First-principles data

crystal	space group	case	method	remark	result
TaGa	P21/m	-	PBEsol	-	N(E) within ~0.4 eV of E$_{F}$ 0.265 states/eV per atom
LiTlF4	I41/a	-	r²SCAN	-	single-crystal elastic constant C16 9.5 GPa
α-V$_{4}$As$_{3}$	-	-	r²SCAN	-	net magnetic moment μ 0.00 μB per atom
tetragonal scandium palladium antimonide (Sc$_{2}$Pd$_{9}$Sb)	P4/mmm	-	r²SCAN	-	average Bader volume of Sc 9.9 Å^3; average Bader volume of Pd 17.1 Å^3; average Bader volume of Sb 16.9 Å^3
monoclinic potassium tantalum vanadium oxide (KTaVO$_{5}$)	C2/c	-	r2SCAN+U	-	effective mass of holes at 13° to the bc-plane normal 3.1 m₀; effective mass of holes at 13° to the c-axis 11 m₀
orthorhombic C$_{7}$H$_{8}$N$_{4}$	P2$_{1}$2$_{1}$2	-	r2SCAN+rVV10	-	electron m* (∥ a) 1.6 m₀; effective mass of electrons along the crystallographic b axis 1.9 m₀; electron effective mass along the c axis 2.4 m₀
trigonal calcium zinc oxide (CaZn$_{5}$O$_{6}$)	P31m	-	PET-MAD-S 1.6+D3(BJ) (machine-learned potential)	-	modulus of rigidity (Hill average) 32.75 GPa; Young's modulus (Voigt–Reuss–Hill average) 90.88 GPa; stiffness matrix element C11 183.1 GPa; stiffness matrix element C12 122.3 GPa; stiffness matrix element C13 106.8 GPa; stiffness matrix element C33 174.5 GPa
tetragonal copper cadmium indium selenide (CuCd$_{2}$InSe$_{4}$)	I-42m	-	r²SCAN	-	formation enthalpy -0.65 eV/atom
trigonal Zr$_{6}$C$_{2}$O	P-31m	-	optB88-vdW	-	V/N 16.8 A^3/atom
orthorhombic tantalum nickel carbide (Ta$_{3}$NiC)	Cmcm	-	r²SCAN	-	spectral reflectance R(λ) at 450 nm 45 %; spectral reflectance R(λ) at 550 nm 53 %; spectral reflectance R(λ) at 633 nm 57 %; spectral reflectance R(λ) at 650 nm 57 %
tetragonal LaTiPt$_{2}$Zn intermetallic	I-4m2	-	r²SCAN	-	real part of the dielectric function at 633 nm -0.86; ε$_{2}$ at 633 nm 20
tetragonal perovskite barium titanate	-	substitutional Ni on the Ba site	r2SCAN with HSE06 band edges	further charges may be stable; By its imaginary polar vibration the perfect crystal would distort at 0 K, and these numbers are for the undistorted form	ZPL energy for electron capture by the +1 charge state 1.76 eV; d$_{FC}$ (electron capture, initial charge state +1) 0.82 eV; mean phonon energy of the q → q − 1 electron-capture transition with q = +1 66 meV; lower bound on the HR factor for electron capture at charge +1 12.5; classical barrier for nonradiative electron capture in the +1 charge state 0.27 eV; peak emission energy E$_{em}$ for electron capture at charge +1 (if radiative) 0.94 eV